DFT results

La4Bi2Sb (I-42d)
functional: GGA-PBEsol
unit cell volume: 905.8 Å³
number of formula units Z: 4

Ba₂TiSnO₆ (P4mm)
functional: MACE-MPA-0 (machine-learned potential)
cell volume V: 140.2 Å³
number of formula units Z: 1

NbTi3O8 (Pmm2)
functional: MACE-MPA-0 (machine-learned potential)
unit cell volume (Z = 1): 217.1 Å³

PtSn₂Nb₂S₁₀ (P3̄m1)
functional: rev-vdW-DF2
unit cell volume (15 atoms): 309.4 Å³
volume per atom: 20.63 Å³

manganese(III) oxyhydroxide (MnO(OH)) (P1)
functional: r2SCAN+U
volume of the unit cell (12 atoms): 102.1 Å³

VB₃ (C2/m)
functional: GGA-PBEsol
volume of the conventional unit cell: 121.7 Å³
number of atoms in the cell: 16

AuMn (Pm3̄m)
functional: GGA-PBE
remark: not the ground state
unit-cell volume: 33.63 Å³
number of atoms in the cell: 2

CaAgCuCl₄ (Pnma)
functional: r²SCAN
cell volume V (Z = 4): 685.7 Å³
volume per atom: 24.49 Å³

HoPd₂Ge₂ (I4/mmm)
functional: r²SCAN
volume of the unit cell (Z = 2): 179.9 Å³

Th₄N₄I₃Br (I4mm)
functional: r2SCAN+SOC
volume of the unit cell: 642.0 Å³
number of atoms in the cell: 24

Zn₂Cd₄Te₅Se (Cm)
functional: r²SCAN
cell volume: 763.7 Å³
number of atoms in the cell: 24

Cu₂TeS (P4̄m2)
functional: r2SCAN+rVV10
unit cell volume (4 atoms): 81.44 Å³